{"compound": "BaMg5Cu2", "space_group": "Immm, orthorhombic", "method": "r2SCAN", "distance to the convex hull [meV per atom]": 50, "atomisation energy per atom [eV atom⁻¹]": 2.35, "DOS(E_F) [per eV per atom]": 0.68, "unrenormalized Sommerfeld coefficient γ_0 [mJ/(mol K²)]": 12.88, "density [g/cm3]": 3.38}